First-principles data

formula, space group, case, measured, theory, remark, result
fcc Al, -, -, "band gap 0 eV (a metal, no gap)", HISS, -, computed energy gap 0.00 eV
CaNiF₆, R3̄, +4.5% uniaxial strain along [1-100], -, DFT-r2SCAN, -, elastic strain energy 1.774 meV per atom; uniaxial normal stress (compression negative) 0.996 GPa
BaMgHgF6, Imma, -, -, r²SCAN + spin-orbit coupling, -, valence-band spin splitting Δv 0.00 meV; spin-splitting parameter α of the valence band 0.00 eV Å; SOC-induced conduction-band spin splitting 0.00 meV; conduction-band spin-splitting coefficient α 0.00 eV Å
YCu₂O₄, I4₁/a, -, -, DFT-r2SCAN, -, valence-band separation Ev1 − Ev2 within the VBM spin channel 0.85 eV
RuIrZn₆, Pmm2, -, -, DFT-r2SCAN, -, reflectivity for light of wavelength 450 nm 51 %; reflectivity for light of wavelength 550 nm 57 %; reflectivity for light of wavelength 633 nm 58 %; reflectivity for light of wavelength 650 nm 58 %
ordered Cd₀.₈Zn₀.₂S₀.₆Se₀.₄, Imm2, -, -, DFT-PBEsol, -, computed direct band gap 0.690 eV
orthorhombic Ni₃B(010)/cubic AlP(110) stack, -, -, -, r²SCAN+rVV10, this method failed a lab check: work of separation, ideal work of separation 3.65 J/m^2
Er₃O₂F₅, Pnma, -, -, DFT-r2SCAN, -, 44 component of the elastic stiffness tensor in Voigt notation 33.6 GPa; 55 component of the elastic stiffness tensor in Voigt notation 82.0 GPa; 66 component of the elastic stiffness tensor in Voigt notation 57.4 GPa
ScCoBN, P4/nmm, -, -, DFT-r2SCAN, -, reflectivity for light of wavelength 450 nm 41 %; reflectivity for light of wavelength 550 nm 41 %; reflectivity for light of wavelength 633 nm 43 %; reflectivity for light of wavelength 650 nm 43 %
Y₂Fe₅Ni₃B₂, P6mm, -, -, "r²SCAN+DMFT at 600 K with a fixed double counting, paramagnetic", -, "Eg (DMFT, paramagnetic) 0.0 eV; maximum DMFT instantaneous local moment √⟨m_z²⟩ 2.40 μ_B; largest dynamically screened local magnetic moment along a single axis in the paramagnetic phase (DMFT) 1.90 μ_B"
"cubic CdTe(100)/cubic InSb(100) stack, lattice match 2", -, -, -, r²SCAN+rVV10, -, smallest atom-to-atom distance between the two slabs 2.76 Å
Sc5HfAl3, P63/mcm, -, -, DFT-r2SCAN, -, average spin moment per Hf atom including induced moments 82.83 μ_B
Zr₃Ir₂CuZnGa₂, Amm2, -, -, DFT-r2SCAN, -, volume 16.8 Å³ per atom
MgSiP₂(010), Pna2₁, "terminated by P over MgSi, from the bulk band edges", -, DFT-HSE06, -, surface ionization potential (IP) 5.93 eV
K2EuBe2F8, R-3m, -, -, DFT-r2SCAN, -, convex hull distance ΔE_hull 0.0 meV per atom; E_coh 4.99 eV per atom; crystallographic density Dx 3.90 g/cc
monolayer GaS contacted by 1T-TaSe₂, -, -, -, r²SCAN+rVV10 with HSE06 band edges, "this method failed a lab check: a barrier's change between two contacts, against spectra", Schottky barrier height for electrons 1.414 eV; Schottky barrier height for holes 1.86 eV
Zr2WO4(PO4)2, Pbcn, "N on O's site, site 8d at 0.07 0.35 0.87", -, r²SCAN with HSE06 band edges, -, (2+/+) level relative to the valence band maximum 0.99 eV; (2+/+) level's depth below the conduction band minimum 4.28 eV; (+/0) level relative to the valence band maximum 1.15 eV; (+/0) level's depth below the conduction band minimum 4.12 eV; (0/−) level relative to the valence band maximum 2.04 eV; (0/−) level's depth below the conduction band minimum 3.24 eV
La₅Cu₂Au₅, C2/m, -, -, DFT-r2SCAN, -, density of states at the Fermi level with spin-orbit coupling 0.63 per eV per atom
ZrNiAl, P6₃/mmc, -, -, rev-vdW-DF2, -, computed energy gap 0.00 eV
Y2InAs, Cmcm, -, -, r²SCAN+rVV10, -, E_f -1.19 eV per atom
Li4BaP2, R-3m, -, -, DFT-r2SCAN, -, highest principal lattice thermal conductivity (LTC) at 300 K from an r2SCAN phonon BTE calculation 3.39 W m-1 K-1; increase in κL from natural abundance to isotopically pure at 300 K in r2SCAN 1.32 %
amorphous Sb₅₂Te₄₈ (at.%), -, -, -, r²SCAN with HSE06's shift, a learned potential made the glass, index of refraction at 1550 nm 5.627
Mg₂Zn₄Se₅Te, P3, -, -, DFT-HSE06, -, E_f -0.99 eV per atom
Si(CN₂)₂, Pn3̄m, boron replacing silicon (BSi), -, DFT-HSE06, "further charges may be stable; The perfect crystal gains by a distortion that a defect or a carrier set off in another calculation, so it is probably unstable at 0 K, and these numbers are for the undistorted form", (+/0) level relative to the valence band maximum 0.28 eV; (+/0) level's depth below the conduction band minimum 5.29 eV; (0/−) level relative to the valence band maximum 0.76 eV; (0/−) level's depth below the conduction band minimum 4.82 eV
Li2Be2PBi, P4mm, -, -, DFT-r2SCAN, -, E_f -0.31 eV per atom
CeRh₃, Pm3̄m, -, a = 4.023 Å (Cu3Au type), r²SCAN+rVV10, -, a 4.015 Å
AgPN2, I-42d, -, -, DFT-r2SCAN, -, mean Bader charge on silver atoms 0.56 e; mean Bader charge on phosphorus atoms 3.62 e; mean Bader charge on nitrogen atoms -2.09 e
SrB₆, Pm3̄m, -, -, HSE06 + spin-orbit coupling, -, S_undoped(300 K) with DOS scattering -326 uV/K; S_undoped(600 K) with DOS scattering -212 uV/K; S_undoped(900 K) with DOS scattering -177 uV/K
C₁₄H₁₄MnN₂O₅S₂, C2/c, -, -, r²SCAN+rVV10, -, carbon 2p occupation number per atom 2.5; occupied C 2p band center relative to the valence band maximum -6.51 eV; oxygen 2p occupation number per atom 4.8; occupied O 2p band center relative to the valence band maximum -4.95 eV; sulfur 3p occupation number per atom 3.8; occupied S 3p band center relative to the valence band maximum -4.09 eV
ScNbPd₂Sn₂, Pmn2₁, -, -, DFT-r2SCAN, -, avg. on-site spring constant k of Sc 121 N/m; avg. on-site spring constant k of Nb 177 N/m; avg. on-site spring constant k of Pd 163 N/m; avg. on-site spring constant k of Sn 151 N/m
Y₂CoRh, P4/mmm, -, -, DFT-r2SCAN, -, interband imaginary permittivity ε″ at 0.5 eV 46; interband imaginary permittivity ε″ at 0.75 eV 33; interband imaginary permittivity ε″ at 1 eV 30; interband imaginary permittivity ε″ at 1.25 eV 27; interband imaginary permittivity ε″ at 1.5 eV 21; interband imaginary permittivity ε″ at 2 eV 15
Y₈Ge₃Se₃S, R3̄m, -, -, r²SCAN+rVV10, -, shear modulus 48.3 GPa; modulus of elasticity in tension 119 GPa; Poisson ratio 0.23; crystallographic density Dx 5.23 g/cc; hydrostatic bulk modulus 72.6 GPa; universal anisotropy index A^U 0.71